DFT results

With DD-RSH-CAM, as a correction to r²SCAN+rVV10, we obtain for the (10-10) surface of GaAlN2 (P3m1) (atoms: as cut) (remark: from the mean of two faces 0.6 eV apart) a surface ionization energy (IE) calculated with the DD-RSH-CAM hybrid functional of 6.53 eV and a depth of the DD-RSH-CAM conduction band minimum below the vacuum level of 1.61 eV.